Computed values

Bi3OSr6 [Cmc21, orthorhombic] | r2SCAN+rVV10 | unit cell volume: 1564 Å³ | number of atoms in the cell: 40 | volume per atom: 39.11 Å³
Br6KNaSr2 [R3, rhombohedral] | PBEsol+D3 | unit-cell volume (hexagonal axes): 1016 Å³ | number of atoms in the cell: 30
SnFCl [P4/nmm] | PBE | unit cell volume (Z = 2): 121.9 Å³
AuInSe2 [R-3m, rhombohedral] | LDA | cell volume (hexagonal axes): 317.3 Å³ | number of formula units Z: 3 | volume per atom: 26.44 Å³
In4PN3 [P-43m] | r2SCAN+SOC | cell volume (8 atoms): 142.6 Å³ | volume per atom: 17.82 Å³
CRhV2 [P63/mmc, hexagonal] | PET-OMat-S (machine-learned potential) | cell volume: 92.76 Å³ | number of atoms in the cell: 8
Au2Co2In3Sb3 [P3m1, trigonal] | HSE06 | unit cell volume (10 atoms): 208.0 Å³
cobalt antimony sulfide [P213, cubic] | PBEsol | volume of the conventional unit cell: 190.5 Å³ | number of formula units Z: 4
NaCl-type gallium nitride | r²SCAN | cell volume V (Z = 4): 75.40 Å³
MoPt [P4/mmm, tetragonal] | PBE | volume of the unit cell: 31.00 Å³ | number of atoms in the cell: 2
CoGeN2 [P63/mmc, hexagonal] | PET-OMat-S (machine-learned potential) | volume of the unit cell: 82.68 Å³ | number of formula units Z: 2 | volume per atom: 10.34 Å³
AgPd5 [Cmmm, orthorhombic] | EAM (force field) | unit cell volume: 180.3 Å³ | number of atoms in the cell: 12 | volume per atom: 15.02 Å³
CdInNiPd [F-43m, cubic] | BLYP | volume of the conventional unit cell: 285.7 Å³ | number of formula units Z: 4
Ti3W4 [R-3m] | PET-OMAD-S (machine-learned potential) | volume of the conventional unit cell (hexagonal axes, Z = 3): 329.3 Å³ | volume per atom: 15.68 Å³
BeCsF3 [Pnma, orthorhombic] | r²SCAN | volume of the unit cell (20 atoms): 365.4 Å³
InLu2Se [R-3m, rhombohedral] | r2SCAN+SOC | cell volume (hexagonal axes): 294.4 Å³ | number of atoms in the cell: 12 | volume per atom: 24.53 Å³